Simulation summary

Li8SF6 [No. 148] by PET-MAD-S 1.6+D3(BJ) (machine-learned potential) => unit cell volume (hexagonal axes, Z = 3) 458.6 Å³
VCd3Ga3 [No. 166] by DFT-r2SCAN => unit cell volume (hexagonal axes) 393.9 Å³, number of atoms in the cell 21
WTaRu6 [No. 187] by DFT-HSE06 => unit cell volume 112.6 Å³, number of formula units Z 1, volume per atom 14.07 Å³
Ba5Bi2O2 [No. 123] by r²SCAN+rVV10 => unit cell volume 304.8 Å³, number of atoms in the cell 9
La2HfZrO7 [No. 74] by DFT-r2SCAN => unit cell volume 628.8 Å³, number of atoms in the cell 44, volume per atom 14.29 Å³
Rb4IrCuC4 [P-3m1] by DFT-PBEsol => unit cell volume (10 atoms) 254.2 Å³
Ga2AlN2As [No. 156] by TM (remark: doubtful: the cell isn't fully relaxed) => unit cell volume 84.95 Å³, number of formula units Z 1
K2AgCl [No. 63] by GAM => unit cell volume 585.8 Å³, number of atoms in the cell 16
Mg2AgO6Cl [No. 146] by DFT-PBEsol => unit cell volume (hexagonal axes, 30 atoms) 377.4 Å³, volume per atom 12.58 Å³
K2CdGeO4 [No. 82] by r²SCAN+D3(BJ)-ATM => unit cell volume (16 atoms) 261.1 Å³
SrSc2Zn9 [No. 166] by DFT-r2SCAN => unit cell volume (hexagonal axes) 621.7 Å³, number of formula units Z 3
Zr2Co [No. 140] by DFT-PBEsol => unit cell volume (12 atoms) 211.7 Å³
Pb(NH3)2F2 [No. 12] by r²SCAN+rVV10 => unit cell volume 238.7 Å³, number of formula units Z 2
Ga3O3(PO4) [No. 160] by r²SCAN+rVV10 => unit cell volume (hexagonal axes) 361.7 Å³, number of atoms in the cell 33, volume per atom 10.96 Å³
Ba4Ti3O10 [No. 139] by DFT-r2SCAN => unit cell volume 469.9 Å³, number of atoms in the cell 34
Ag2In4BiSbS4 [No. 21] by DFT-HSE06 => unit cell volume 684.5 Å³, number of formula units Z 2